Simulation summary

Formula  Symmetry  Case  Theory  Remark  Result
Ta4C2PS  P-6m2, No. 187  -  r²SCAN  -  bulk modulus B 229 GPa
LiAt  P6_3mc, No. 186  -  HSE06  -  calculated band gap Eg 4.11 eV
Fe2AsSe3  Pm  -  r²SCAN  -  average Bader volume of Fe 10.5 Å3; average Bader volume of As 18.5 Å3; average Bader volume of Se 19.8 Å3
(010)-oriented CrB-type ZrPd surface  -  outermost layer Zr, subsurface Pd  r²SCAN  -  surface formation energy 1.62 J m-2
TlAgCa2Cl6  R3  -  HSE06  -  calculated band gap Eg 4.96 eV
InAsS4  I-4, No. 82  Cr incorporated on the In sublattice, at the defect's most favorable μ limit  r2SCAN+rVV10 with HSE06 band edges  further charges may be stable  formation energy E_f of the defect with charge -3 for a Fermi level at the top of the valence band 8.93 eV
Mg3IrZn8  R3m  -  r²SCAN  -  wavelength of the dip in R(λ) 390 nm; dip reflectance 62 %
CuAu-ordered InGaP2  P-4m2  -  r²SCAN  -  enthalpy of formation -0.42 eV per atom
Mn3Ta2O8  I41/a  -  PBEsol  -  enthalpy of formation -2.15 eV per atom
55SiO2-25ZrO2-20TiO2 glass (mol%)  -  -  r2SCAN+rVV10  a learned potential made the glass; this method failed its lab check; its conductivities tend to be low  AF thermal conductivity at 600 K 0.989 W/m-K
TcAl6  Cmcm, No. 63  -  r²SCAN  -  distance between the nearest technetium and aluminum atoms 2.50 angstrom
PbHf3O8  P2  -  HSE06  -  calculated band gap Eg 3.94 eV
A15 Cr3Pt  -  +2.25% biaxial strain in (111), no Poisson relaxation  PBEsol  -  N(E) within ~0.2 eV of EF 1.518 states/eV per atom; strain-induced change in total energy 21.82 meV/atom; mean in-plane stress σ∥ (positive = tensile) 12.21 GPa
Ca12P6N  R-3, No. 148  -  r2SCAN+rVV10  -  formation energy relative to the convex hull 88 meV/atom; cohesive energy per atom 3.92 eV per atom; density 2.24 g/cc
Zn3BeS4  R3m, No. 160  -  r²SCAN  -  BTE-calculated LTC along the a axis at room temperature using r2SCAN 19.32 W/m-K; lattice thermal conductivity along the b axis at room temperature (BTE, r2SCAN) 19.32 W/m-K; lattice thermal conductivity along [001] at room temperature obtained by solving the BTE with r2SCAN force constants 16.82 W/m-K; mean free path above which phonons carry half of the heat at room temperature (Boltzmann transport, r²SCAN) 156.0 nm; isotope-pure κph at room temperature, averaged over directions (BTE, r2SCAN) 19.78 W/m-K; four-phonon contribution to the total scattering rate of heat-carrying phonons at room temperature (BTE, r2SCAN) 11.0 %
amorphous Hf77Si23 oxynitride with 25% N  -  -  r2SCAN+rVV10  a learned potential made the glass  density 8.20 g/cc
As2S3  Pnma, No. 62  temperature: 600, bands: hse06, doping: 21  Boltzmann transport at a constant relaxation time (r2SCAN's bands fitted to HSE06's, with spin-orbit coupling)  -  S (p-type, 10²¹ cm⁻³, 600 K, constant τ) 167 uV/K; hole transport effective mass at 600 K and a carrier density of 10²¹ cm⁻³ 2.27 m_0; complexity factor Nv*K* for p-type doping of 10²¹ carriers/cm³ at 600 K 2.0; maximum p-type power factor at 600 K (τ = 10 fs) 34.6 μW/(cm K²); maximum p-type power factor along the best axis at 600 K (τ = 10 fs) 82.1 μW/(cm K²); best-to-worst-axis S²σ ratio at 600 K, at the hole concentration that maximizes the best-axis S²σ 11.6
ErMg (110) (Pm-3m) deposited on GeTe (11-20) (R3m)  -  -  r2SCAN+rVV10  -  minimum interfacial distance 2.68 angstrom; interface dipole Δ -0.777 eV
GaAs (110) (F-43m)/BaO (100) (Fm-3m) junction, lattice match 2  -  -  r2SCAN+rVV10 with HSE06 band edges  -  Ev(GaAs) - Ev(BaO) -0.365 eV; Ec(GaAs) - Ec(BaO) -2.29 eV
Y6GeP2Se3  C2/m, No. 12  -  r²SCAN  -  average interband contribution to Im(ε) in the 800–2500 nm range 2.1
K3Ce2AcSe6  C2/m, No. 12  -  HSE06  -  calculated band gap Eg 3.11 eV
BaMnSi2S6  C2/c  at 300 K  r²SCAN  -  frequency at 50% cumulative lattice thermal conductivity 45 cm^-1; frequency at 90% cumulative lattice thermal conductivity 389 cm^-1
SrFe2I8  C2/m, No. 12  -  r2SCAN+U+rVV10 shifted to the HSE06 gap  -  calculated E_onset − Eg 0.05 eV; direct-transition absorption onset at α = 10 × 10⁴ cm⁻¹ 2.36 eV; optical absorption coefficient for vertical transitions at a wavelength of 589 nm 0.00 per μm; theoretical maximum power conversion efficiency of a 0.5 μm thick solar cell from direct absorption 18.4 %
Sr2RhIr2  Immm, No. 71  -  r²SCAN  -  DOS(EF) 0.46 per eV per atom
Mn2NiZnC  P4/mmm, No. 123  -  PBEsol  -  density 7.594 g/cc; average distance from each atom to its closest neighbor 2.042 angstrom; unit cell dimension a 3.782 angstrom; cell length c 3.761 angstrom; average Ni-site bond length (2 nearest neighbors) 1.880 angstrom
MgHgS2  P-4m2  -  PBEsol  doubtful  lowest Γ-point phonon frequency excluding acoustic modes (imaginary reported as negative) 58.18 cm^-1; mean clamped-ion dielectric constant 6.486; n_avg (long-wavelength limit, mean over directions) 2.547
MgZnTe2  R3m  holes  r2SCAN + spin-orbit coupling  -  absolute Seebeck coefficient S(T = 600 K) at doping level N = 1e+18 cm⁻³ 589 uV/K; absolute Seebeck coefficient S(T = 600 K) at doping level N = 1e+19 cm⁻³ 393 uV/K; absolute Seebeck coefficient S(T = 600 K) at doping level N = 1e+20 cm⁻³ 210 uV/K; absolute Seebeck coefficient S(T = 600 K) at doping level N = 1e+21 cm⁻³ 71 uV/K
NbAgCu4  F-43m, No. 216  -  PBEsol  -  N(E) within ~0.2 eV of EF 0.472 states/eV per atom; Hill-averaged shear modulus GH 78.63 GPa; Young's modulus E in the Hill approximation 205.3 GPa; elastic tensor component C11 262.1 GPa; elastic tensor component C12 133.4 GPa; elastic tensor component C44 89.92 GPa
distorted antiperovskite Ca3AsN  -  N self-interstitial  HSE06  further charges may be stable  ε(+/-) − Ev 0.41 eV; Ec − ε(+/-) 1.29 eV
ZrTiSn2Se8  P3m1, No. 156  neutral vacancy on the Se sublattice (site 8 of 8), 48-atom cell, chemical potentials of the pure elements  HSE06+D3(BJ)  doubtful: it includes the strain energy of another functional's geometry  formation enthalpy 4.20 eV
SrIrGa  C2/m  -  r²SCAN  -  reflectance at a wavelength of 450 nm 49 %; reflectance at a wavelength of 550 nm 46 %; reflectance at a wavelength of 633 nm 43 %; reflectance at a wavelength of 650 nm 43 %
TiAs2O7  C2/c, No. 15  F incorporated on the O sublattice, Wyckoff position 8f (0.11, 0.18, 0.13)  r2SCAN with HSE06 band edges  -  ε(+/-) − Ev 3.31 eV; Ec − ε(+/-) 1.27 eV